- InGa3N3Sb (#6): DFT-PBEsol (remark: doubtful) density of states within about 0.2 eV of the Fermi energy 0.233 states/eV per atom
- zirconium titanium tin oxide ZrTiSnO6 (#102): DFT-r2SCAN (remark: signs depend on the cell's orientation) ionic part of the EO coefficient r33 -2.95 pm/V, ionic part of the EO coefficient r13 -2.09 pm/V, ionic part of the EO coefficient r51 -1.63 pm/V
- beryllium cadmium zinc sulfide Be3CdZn3S7 (#160): PET-OMAD-S (machine-learned potential) isotropic shear modulus μ (Hill approximation) 34.21 GPa, isotropic Young's modulus in the Voigt–Reuss–Hill (VRH) scheme 89.64 GPa, c11 128.0 GPa, c12 51.16 GPa, c13 46.71 GPa, c33 166.6 GPa
- lithium aluminum sulfide LiAl5S8 (#216): r²SCAN shifted to the HSE06 gap long-wavelength index of refraction 2.33, high-frequency dielectric constant 5.45, index of refraction at 589 nm 2.42, Abbe no. 23, absorption threshold for vertical transitions at α = 1 μm⁻¹ 3.86 eV, calculated offset of the absorption onset above the band gap 0.71 eV